r2SCAN+rVV10 gives elpasolite Cs₂NaTbCl₆ a S_vib(50 K) of 96 J/(mol K), a S_vib(100 K) of 206 J/(mol K), a S_vib(200 K) of 352 J/(mol K), a S_vib(298 K) of 446 J/(mol K), a S_vib(600 K) of 617 J/(mol K) and a S_vib(1000 K) of 743 J/(mol K).